With r²SCAN, we obtain for ScZrAl4 (space group F-43m, no. 216) a unit cell volume (24 atoms) of 425.7 Å³ and a volume per atom of 17.74 Å³.
With r²SCAN, we obtain for AuPS4 (space group P42/mcm) a unit cell volume (Z = 2) of 389.0 Å³ and a volume per atom of 32.42 Å³.
With GGA-PBE, we obtain for Cd2SO (space group P4/mmm) a unit cell volume of 69.62 Å³ and a number of formula units Z of 1.
Calculations on Co7Ag (space group P-6m2, no. 187) with GGA-PBEsol yield a unit cell volume of 89.13 Å³ and a number of formula units Z of 1.